First-principles data

crystal, symmetry, theory, result
triclinic C20H16Cu2N4O21V8, "P-1, triclinic", r²SCAN+rVV10, elastic constant C45 0.1 GPa; elastic constant C46 2.9 GPa; elastic constant C56 -0.1 GPa
tetragonal Nb3Ge2, "P4/mbm, tetragonal", r²SCAN, elastic constant C11 299 GPa; elastic constant C12 153 GPa; elastic constant C13 125 GPa; elastic constant C33 284 GPa; elastic constant C44 117 GPa; elastic constant C66 99.5 GPa
triclinic C10H22O4SeSn2, "P-1, triclinic", r²SCAN+rVV10, elastic constant C44 5.1 GPa; elastic constant C55 7.2 GPa; elastic constant C66 7.9 GPa; elastic constant C14 -1.8 GPa; elastic constant C15 -0.9 GPa; elastic constant C16 3.5 GPa
Fe3Ga4, C2/m, r²SCAN, elastic constant C46 -1.8 GPa
orthorhombic Ta3GeN, "Cmcm, orthorhombic", r²SCAN, elastic constant C11 349 GPa; elastic constant C12 174 GPa; elastic constant C13 204 GPa; elastic constant C22 336 GPa; elastic constant C23 187 GPa; elastic constant C33 459 GPa
monoclinic ZnMnGa4S8, "C2, monoclinic", r²SCAN, elastic constant C44 40.4 GPa; elastic constant C55 17.8 GPa; elastic constant C66 40.6 GPa; elastic constant C15 1.6 GPa; elastic constant C25 0.1 GPa; elastic constant C35 -1.7 GPa
monoclinic calcium triphosphide, "C2/m, monoclinic", r²SCAN, elastic constant C46 -8.6 GPa
cubic Ba2MgUO6, "Fm-3m, cubic", r²SCAN, elastic constant C11 186 GPa; elastic constant C12 81.1 GPa; elastic constant C44 69.8 GPa
Sc6As5P, C2/m, r²SCAN, elastic constant C46 16.8 GPa
tetragonal CuAl, "P4/mmm, tetragonal", r²SCAN, elastic constant C11 142 GPa; elastic constant C12 143 GPa; elastic constant C13 126 GPa; elastic constant C33 121 GPa; elastic constant C44 43.6 GPa; elastic constant C66 105 GPa
orthorhombic Na3AlP2, "Ibam, orthorhombic", r²SCAN, elastic constant C44 14.1 GPa; elastic constant C55 23.3 GPa; elastic constant C66 26.0 GPa
triclinic LiCd4Ge5O14(OH), "P-1, triclinic", r²SCAN, elastic constant C44 47.3 GPa; elastic constant C55 30.3 GPa; elastic constant C66 25.0 GPa; elastic constant C14 4.4 GPa; elastic constant C15 1.5 GPa; elastic constant C16 7.3 GPa
monoclinic Ca2P2Se6, "P21/c, monoclinic", r²SCAN, elastic constant C11 55.1 GPa; elastic constant C12 22.4 GPa; elastic constant C13 22.8 GPa; elastic constant C22 54.9 GPa; elastic constant C23 27.2 GPa; elastic constant C33 49.4 GPa
monoclinic Na3InS3, "C2/c, monoclinic", r²SCAN+rVV10, elastic constant C46 1.8 GPa
hexagonal Mn4SbAs3, "P-6m2, hexagonal", r²SCAN, elastic constant C11 112 GPa; elastic constant C12 51.3 GPa; elastic constant C13 38.8 GPa; elastic constant C33 89.7 GPa; elastic constant C44 52.3 GPa
triclinic C10H4N2S2, "P-1, triclinic", r²SCAN+rVV10, elastic constant C11 19.5 GPa; elastic constant C12 7.7 GPa; elastic constant C13 6.6 GPa; elastic constant C22 45.4 GPa; elastic constant C23 18.2 GPa; elastic constant C33 28.7 GPa
tetragonal La2Rh5Si2, "P4/mmm, tetragonal", r²SCAN, elastic constant C11 213 GPa; elastic constant C12 88.1 GPa; elastic constant C13 97.6 GPa; elastic constant C33 182 GPa; elastic constant C44 70.5 GPa; elastic constant C66 73.9 GPa
tetragonal Fe3Co2Rh, "P4/mmm, tetragonal", r²SCAN, elastic constant C11 294 GPa; elastic constant C12 152 GPa; elastic constant C13 158 GPa; elastic constant C33 294 GPa; elastic constant C44 138 GPa; elastic constant C66 135 GPa
trigonal BaCaCu2Zn2, "P-3m1, trigonal", r²SCAN, elastic constant C11 68.2 GPa; elastic constant C12 40.6 GPa; elastic constant C13 39.0 GPa; elastic constant C33 39.2 GPa; elastic constant C44 9.1 GPa; elastic constant C14 1.0 GPa
Cs2MoO2S2, C2/c, r²SCAN+rVV10, elastic constant C46 0.5 GPa
monoclinic NaSbP2S6, "P21/c, monoclinic", r²SCAN, elastic constant C11 37.2 GPa; elastic constant C12 16.8 GPa; elastic constant C13 11.9 GPa; elastic constant C22 35.8 GPa; elastic constant C23 8.4 GPa; elastic constant C33 32.8 GPa
orthorhombic Zr3GeN, "Cmcm, orthorhombic", r²SCAN, elastic constant C44 89.0 GPa; elastic constant C55 122 GPa; elastic constant C66 132 GPa
monoclinic Mn2Al3Si2, "Cm, monoclinic", r²SCAN, elastic constant C44 77.4 GPa; elastic constant C55 118 GPa; elastic constant C66 124 GPa; elastic constant C15 0.3 GPa; elastic constant C25 8.8 GPa; elastic constant C35 -16.2 GPa
tetragonal MgZr3Cu4, "I4/mmm, tetragonal", r²SCAN, elastic constant C11 162 GPa; elastic constant C12 81.5 GPa; elastic constant C13 102 GPa; elastic constant C33 153 GPa; elastic constant C44 41.7 GPa; elastic constant C66 17.1 GPa
Ti5Co4Al, P4/mmm, r²SCAN, elastic constant C11 250 GPa; elastic constant C12 89.3 GPa; elastic constant C13 112 GPa; elastic constant C33 221 GPa; elastic constant C44 93.3 GPa; elastic constant C66 93.5 GPa
Ba2Hf3S8, C2/m, r²SCAN+rVV10, elastic constant C46 3.6 GPa
monoclinic SrCl2·2H2O, "C2/c, monoclinic", r²SCAN+rVV10, elastic constant C46 -0.8 GPa
orthorhombic FeCoCuGe2, "Pmma, orthorhombic", r²SCAN, elastic constant C44 63.7 GPa; elastic constant C55 54.1 GPa; elastic constant C66 72.2 GPa
hexagonal CuMg2Se3, "P63/mcm, hexagonal", r²SCAN, elastic constant C11 104 GPa; elastic constant C12 65.0 GPa; elastic constant C13 33.1 GPa; elastic constant C33 96.4 GPa; elastic constant C44 18.1 GPa
orthorhombic Nb2NiS4, "Pnnm, orthorhombic", r²SCAN, elastic constant C11 223 GPa; elastic constant C12 48.9 GPa; elastic constant C13 68.9 GPa; elastic constant C22 164 GPa; elastic constant C23 55.6 GPa; elastic constant C33 230 GPa
Ba3YSb3, C2/c, r²SCAN+rVV10, elastic constant C46 -2.3 GPa
orthorhombic LaCu2Zn5, "Immm, orthorhombic", r²SCAN, elastic constant C44 16.2 GPa; elastic constant C55 33.2 GPa; elastic constant C66 47.2 GPa